* InGeSe (R-3m): HSE06 hybrid DFT unit cell volume (hexagonal axes, 18 atoms) 524.9 Å³
* Zn2AlAsO6 (R3): r2SCAN+rVV10 unit-cell volume (hexagonal axes) 286.5 Å³, number of formula units Z 3
* FeNiAs (Pm): r2SCAN meta-GGA conventional cell volume 115.6 Å³, number of formula units Z 3
* Cs2KZrOCl5 (I4mm): HSE06 hybrid DFT volume of the unit cell 633.4 Å³, number of formula units Z 2